Simulation summary

Crystal & Space group & Method & Bulk elastic modulus [GPa] \\
\hline
Pb6CdSe7 & I4/mmm & PET-OMAD-S (machine-learned potential) & 48 \\
Sc4Ni7Ge6 & Im-3m & DFT (r2SCAN) & 138 \\
Ga$_2$MnNb$_6$ & P-62m, #189 & DFT (r2SCAN) & 166 \\
Rb5AgAs2 & R-3m & PET-OMat-S+D3(BJ) (machine-learned potential) & 17 \\